First-principles data

When monoclinic SrC<sub>4</sub>H<sub>4</sub>O<sub>6</sub>·H<sub>2</sub>O in P2<sub>1</sub>, no. 4 is calculated with r2SCAN+rVV10, the conventional cell volume is 353.2 Å³ and the number of formula units Z is 2.
We ran OFR2 on tetragonal InY<sub>2</sub>CaN in P4/mmm, no. 123 and found that its conventional cell volume is 110.5 Å³, its number of formula units Z is 1 and its volume per atom is 22.11 Å³.
When CsHg2GaTe4 in I222 is calculated with PBEsol+D3(BJ) (remark: doubtful: it relaxed to a cell whose proportions differ from the given one's by over 8%), the conventional cell volume (Z = 2) is 532.5 Å³.
We ran PBEsol on Cu2Al2S3O in Pm and found that its conventional cell volume (8 atoms) is 119.3 Å³.
We ran LDA+SOC on trigonal IrCuK<sub>2</sub>H<sub>6</sub> in P-3m1, no. 164 and found that its conventional cell volume (Z = 1) is 128.4 Å³ and its volume per atom is 12.84 Å³.
When B1 lithium chloride is calculated with LDA, the conventional cell volume is 124.1 Å³, the number of formula units Z is 4 and the volume per atom is 15.52 Å³.
When rhombohedral Al<sub>2</sub>In<sub>3</sub>P<sub>2</sub>As<sub>3</sub> in R3m, no. 160 is calculated with PBEsol, the conventional cell volume (hexagonal axes) is 746.8 Å³ and the number of formula units Z is 3.
We ran r2SCAN+rVV10 on Tl3TmSe3 in P21/m and found that its conventional cell volume is 428.1 Å³ and its number of atoms in the cell is 14.
We ran LDA on monoclinic Cd<sub>2</sub>PbRb<sub>2</sub>Se<sub>4</sub> in C2/m, no. 12 and found that its conventional cell volume (18 atoms) is 518.9 Å³.
When cubic SnNiYLi in F-43m, no. 216 is calculated with MS0, the conventional cell volume is 273.9 Å³ and the number of formula units Z is 4.
We ran r2SCAN+rVV10 on NiCu in Pmma and found that its conventional cell volume is 43.07 Å³ and its number of formula units Z is 2.
When Hf2SSe2Te in Cm is calculated with PBE+D3(BJ), the conventional cell volume is 601.3 Å³, the number of formula units Z is 4 and the volume per atom is 25.06 Å³.
When InPS4 in I-4 is calculated with r2SCAN, the conventional cell volume is 299.5 Å³, the number of atoms in the cell is 12 and the volume per atom is 24.96 Å³.
When monoclinic SrThP<sub>2</sub>O<sub>8</sub> in C2, no. 5 is calculated with r2SCAN, the conventional cell volume is 330.5 Å³ and the number of formula units Z is 2.
When cubic MnRb<sub>2</sub>Cl<sub>6</sub> in Fm-3m, no. 225 is calculated with r2SCAN+U, the conventional cell volume (Z = 4) is 976.7 Å³.
We ran PBEsol on monoclinic IrRuCo<sub>2</sub>Sc<sub>2</sub> in C2/m, no. 12 and found that its conventional cell volume is 173.5 Å³ and its number of atoms in the cell is 12.
When orthorhombic In<sub>4</sub>Co<sub>2</sub>Zr<sub>5</sub> in Pbam, no. 55 is calculated with r2SCAN, the conventional cell volume is 434.9 Å³ and the number of formula units Z is 2.
When yttrium hafnate pyrochlore is calculated with r2SCAN, the conventional cell volume (Z = 8) is 1144 Å³.
When monoclinic CuSi<sub>2</sub>O<sub>5</sub> in C2/m, no. 12 is calculated with r2SCAN+U+rVV10, the conventional cell volume (Z = 4) is 460.8 Å³ and the volume per atom is 14.40 Å³.
When orthorhombic BiLuNa<sub>2</sub>Te<sub>4</sub> in Imma, no. 74 is calculated with r2SCAN+rVV10, the conventional cell volume (32 atoms) is 994.2 Å³.
We ran r2SCAN+rVV10 on NO2F in Cmc21 and found that its conventional cell volume (Z = 4) is 206.9 Å³.
When monoclinic Sb<sub>4</sub>SeS<sub>2</sub>Te<sub>3</sub> in Cm, no. 8 is calculated with rev-vdW-DF2, the conventional cell volume (20 atoms) is 573.8 Å³.
We ran r2SCAN+rVV10 on Na2Pb3Cl8 in C2/m and found that its conventional cell volume is 761.5 Å³ and its number of formula units Z is 2.
We ran r2SCAN on hexagonal InAuYb in P-62m, no. 189 and found that its conventional cell volume is 207.1 Å³ and its number of atoms in the cell is 9.
When tetragonal ZnCu<sub>5</sub>Se<sub>4</sub> in P-4, no. 81 is calculated with r2SCAN, the conventional cell volume is 176.9 Å³ and the number of formula units Z is 1.
We ran r2SCAN+rVV10 on orthorhombic TiGaBa<sub>2</sub>Se<sub>5</sub> in Cmc2<sub>1</sub>, no. 36 and found that its conventional cell volume is 984.2 Å³, its number of atoms in the cell is 36 and its volume per atom is 27.34 Å³.
When monoclinic Ga<sub>2</sub>InTe<sub>2</sub>Se in Cm, no. 8 is calculated with PET-OMat-S+D3(BJ) (machine-learned potential), the conventional cell volume (Z = 4) is 720.3 Å³.
When orthorhombic Mo<sub>2</sub>Ti in Fmmm, no. 69 is calculated with PBE, the conventional cell volume (12 atoms) is 191.3 Å³ and the volume per atom is 15.94 Å³.
We ran r2SCAN on half-Heusler HfPtGe in F-43m and found that its conventional cell volume is 231.2 Å³ and its number of formula units Z is 4.
When monoclinic Pd<sub>6</sub>Co<sub>2</sub>Fe in C2/m, no. 12 is calculated with r2SCAN, the conventional cell volume (Z = 2) is 251.1 Å³.
When hexagonal IrSn<sub>2</sub>TlS<sub>6</sub> in P6<sub>3</sub>/mcm, no. 193 is calculated with PBE, the conventional cell volume is 569.2 Å³ and the number of formula units Z is 2.
We ran r2SCAN on tetragonal CdSiP<sub>2</sub> (cadmium silicon phosphide) in I-42d, no. 122 and found that its conventional cell volume (16 atoms) is 339.5 Å³.